Calculated properties

DFT-r2SCAN gives CdAlH₅ [Immm] a conventional cell volume of 147.3 Å³ and a number of formula units Z of 2.
rev-vdW-DF2 gives HfTiZr2S8 [C2] a conventional cell volume of 513.4 Å³ and a number of formula units Z of 2.
DFT-PBE predicts that B2 IrAl has a conventional cell volume of 27.49 Å³ and a number of atoms in the cell of 2.
r2SCAN+SOC predicts that Ag₂Ga₅Al [I4/mmm] has a conventional cell volume of 276.9 Å³ and a number of atoms in the cell of 16.
DFT-r2SCAN gives HfZrTi₂Nb₄Ge₄ [Amm2] a conventional cell volume of 425.4 Å³ and a number of formula units Z of 2.
SOGGA predicts that Ba₂YAsO₆ [Fm3̄m] has a conventional cell volume (40 atoms) of 540.2 Å³.
DFT-r2SCAN gives CsCuZrS₃ [Cmcm] a conventional cell volume of 579.1 Å³ and a number of atoms in the cell of 24.
DFT-PBEsol predicts that Pb₃Si₅ [Pmm2] has a conventional cell volume of 212.5 Å³, a number of formula units Z of 1 and a volume per atom of 26.56 Å³.
DFT-PBEsol predicts that RuIrNiSi₆ [Imm2] has a conventional cell volume (Z = 2) of 257.9 Å³ and a volume per atom of 14.33 Å³.
DFT-r2SCAN predicts that TiGaSn [Cmcm] has a conventional cell volume of 221.4 Å³ and a number of atoms in the cell of 12.
DFT-r2SCAN gives SrMgZn2Si2 [P-3m1] a conventional cell volume of 121.1 Å³ and a number of formula units Z of 1.
r2SCAN+rVV10 predicts that Rh₂PtSnBi₂ [P6₃/mmc] has a conventional cell volume (12 atoms) of 247.8 Å³.